First-principles data

According to r2SCAN, Zr13Tc2 (space group No. 87) has a mean ε2 of the transitions between bands from 800 to 2500 nm of 51.5, a mean absorption of a small sphere in water from 700 to 1350 nm of 4.8 μm² per μm³ and a mean absorption of a small sphere in water from 400 to 700 nm of 12.2 μm² per μm³.
According to r2SCAN+D4, Sb2Se (space group No. 164) has a mean ε2 of the transitions between bands from 800 to 2500 nm of 20.9.
According to r2SCAN+rVV10, Hf2Ni3 (space group I4/mmm) has a mean ε2 of the transitions between bands from 800 to 2500 nm of 28.5, a mean absorption of a small sphere in water from 700 to 1350 nm of 7.8 μm² per μm³ and a mean absorption of a small sphere in water from 400 to 700 nm of 12.0 μm² per μm³.